rev-vdW-DF2 predicts that Hf2Zr4Si3 (Amm2) has a volume of the conventional unit cell (Z = 2) of 348.9 Å³.

PET-OMat-S (machine-learned potential) gives ZrTi6Ge4 (R-3m) a unit cell volume (hexagonal axes) of 549.8 Å³, a number of formula units Z of 3 and a volume per atom of 16.66 Å³.

PET-OMAD-S (machine-learned potential) gives Rb2HCl (P4/mmm) a unit cell volume (Z = 1) of 129.0 Å³.

r2SCAN predicts that TaMo (Pmmm) has a unit cell volume of 133.4 Å³ and a number of formula units Z of 4.

r2SCAN predicts that FeSeS (Pca21) has a unit cell volume of 174.7 Å³, a number of formula units Z of 4 and a volume per atom of 14.56 Å³.

r2SCAN predicts that HfTaN2 (P-3m1) has a cell volume of 45.39 Å³, a number of formula units Z of 1 and a volume per atom of 11.35 Å³.

PET-OMAD-S (machine-learned potential) predicts that cadmium selenite (CdSeO3) (Pnma) has a volume of the unit cell of 269.3 Å³ and a number of atoms in the cell of 20.

r2SCAN gives Rb2TeSeS4 (P1) a unit cell volume (8 atoms) of 254.0 Å³.

r2SCAN gives Zr5Ge3B (P63/mcm) a cell volume (18 atoms) of 324.5 Å³.

PBE predicts that rock-salt tin selenide has a unit cell volume (Z = 4) of 226.1 Å³.

r²SCAN+D4 gives selenium oxybromide (SeOBr2) (P21) a unit cell volume of 227.8 Å³ and a number of atoms in the cell of 8.

PBEsol predicts that Al4PAs3 (Amm2) has a unit cell volume of 356.4 Å³ and a number of atoms in the cell of 16.

PET-MAD-S 1.6 (machine-learned potential) gives nickel cobalt sulfide (NiCo2S4) (Fd-3m) a unit-cell volume of 803.2 Å³ and a number of formula units Z of 8.

MS-PBEl predicts that OsNiF6 (R-3) has a unit cell volume (hexagonal axes) of 321.0 Å³ and a number of atoms in the cell of 24.

PET-OMat-S (machine-learned potential) predicts that molybdenum triboride (MoB3) (R-3m) has a volume of the conventional unit cell (hexagonal axes, 24 atoms) of 221.1 Å³.

vdW-DF-cx gives Ag2Zn3Al (R-3m) a unit cell volume (hexagonal axes, 18 atoms) of 276.6 Å³ and a volume per atom of 15.37 Å³.

optB88-vdW predicts that PrNi (Cmcm) has a unit cell volume of 177.6 Å³ and a number of formula units Z of 4.

PBE predicts that sodium plumbite (Na2PbO2) (C2/c) has a unit cell volume (20 atoms) of 407.6 Å³.

rev-vdW-DF2 predicts that In5BiSe9 (Cm) has a volume of the conventional unit cell of 793.0 Å³ and a number of atoms in the cell of 30.

r2SCAN gives RhGa8 (I4/mcm) a unit cell volume (Z = 4) of 616.3 Å³.

PBE+D3(BJ) gives SnMoS2Se2 (P3m1) a unit cell volume (Z = 1) of 124.2 Å³ and a volume per atom of 20.70 Å³.

HSE06 predicts that Ca6Ni2PdIn3 (Cmmm) has a cell volume (24 atoms) of 593.2 Å³ and a volume per atom of 24.72 Å³.

HSE06 gives Bi2AsS (R-3m) a unit cell volume (hexagonal axes, 12 atoms) of 309.4 Å³ and a volume per atom of 25.78 Å³.

PBEsol predicts that Cu3SbSe4 (Pmm2) has a unit-cell volume (8 atoms) of 178.6 Å³.

r2SCAN predicts that InGa3Al2N6 (Cm) has a conventional cell volume (24 atoms) of 280.9 Å³.

r2SCAN predicts that Mg4Se3S (R3m) has a unit cell volume (hexagonal axes) of 608.4 Å³ and a number of formula units Z of 3.

vdW-DF-cx predicts that LiSbS2 (C2/c) has a cell volume of 319.0 Å³ and a number of formula units Z of 4.

r²SCAN+rVV10 predicts that stannite Cu2CdSiTe4 has a conventional cell volume of 441.0 Å³, a number of formula units Z of 2 and a volume per atom of 27.56 Å³.

PET-MAD-S 1.6 (machine-learned potential) predicts that alpha-quartz SiO2 (P3221) has a volume of the unit cell (9 atoms) of 113.8 Å³ and a volume per atom of 12.65 Å³.

r2SCAN predicts that CaAu2Be2 (I4/mmm) has a cell volume (10 atoms) of 169.2 Å³.

r²SCAN+U predicts that Y3Fe2Al3O12 garnet has a volume of the conventional unit cell of 1814 Å³, a number of atoms in the cell of 160 and a volume per atom of 11.34 Å³.

r2SCAN gives Pd5CuAg4 (P4/mmm) a unit-cell volume of 154.5 Å³ and a number of atoms in the cell of 10.